First-principles data

At the r2SCAN meta-GGA level, cubic lithium nickel germanide (Li3Ni4Ge4) in I-43m shows a nearest-neighbour bond length d(Ni–Ge) of 2.20 angstrom and a nearest-neighbour bond length d(Li–Ge) of 2.89 angstrom.

According to r2SCAN+rVV10, Nb(110) on TiO2-ended SrTiO3(001) (cubic perovskite structure) has an interfacial spacing d of 1.14 angstrom.

At the r2SCAN+rVV10 with HSE06 band edges level, NaBr(100)/BaZrN2(001), coincidence cell 2 shows a VBO (NaBr − BaZrN2) of -3.57 eV and a CBO (NaBr − BaZrN2) of -0.211 eV.

According to r2SCAN+SOC, orthorhombic Ag3PSe4 in Pmn21 has a VB spin splitting of 10 meV and a conduction-band spin splitting of 0.00 meV.

According to r2SCAN meta-GGA, Ba4CePd3O12 in C2/m has an avg. Bader charge (Ba) of 1.62 e, an avg. Bader charge (Ce) of 2.30 e, an avg. Bader charge (Pd) of 1.43 e and an avg. Bader charge (O) of -1.09 e.

At the r2SCAN+U level, triclinic lithium lead neptunium chloride (Li2PbNpCl8) in P-1 shows an energy above hull (E_hull) of 28 meV per atom and a density of 3.59 g/cm³.

According to r2SCAN meta-GGA, rhombohedral Ca3Pd2 intermetallic in R-3 (600 K) has a frequency at 50% cumulative lattice thermal conductivity of 33 1/cm and a frequency at 90% cumulative lattice thermal conductivity of 86 1/cm.

According to r2SCAN+SOC, orthorhombic Hg3Te2S in Cmc21 (remark: The undoped crystal's own electrons and holes change the coefficient by 10 μV/K or more up to 10¹⁹ per cm³ at 300 K, up to 10²⁰ at 600 K and up to 10²⁰ at 900 K, and the second set's often at heavier doping and lower temperature too. Those values, of which some even have their sign reversed, hang on the gap, and on giving electrons and holes the same relaxation time. r2SCAN usually makes a gap too narrow) has an undoped electrical conductivity over relaxation time along the a axis at 300 K of 0.63 ×10¹⁸ per Ω m s, an undoped electrical conductivity over relaxation time along the a axis at 600 K of 1.7 ×10¹⁸ per Ω m s, an undoped electrical conductivity over relaxation time along the a axis at 900 K of 3.1 ×10¹⁸ per Ω m s, an undoped electrical conductivity over relaxation time along the b axis at 300 K of 0.72 ×10¹⁸ per Ω m s, an undoped electrical conductivity over relaxation time along the b axis at 600 K of 1.9 ×10¹⁸ per Ω m s and an undoped electrical conductivity over relaxation time along the b axis at 900 K of 3.2 ×10¹⁸ per Ω m s.